When GeSiC2 (P-6m2) is calculated with rev-vdW-DF2, the volume of the conventional unit cell is 61.51 Å³ and the number of formula units Z is 1.
When Zr8Ge8Sb3AsTe4 (Cmm2) is calculated with DFT-r2SCAN, the volume of the conventional unit cell (Z = 2) is 1019 Å³.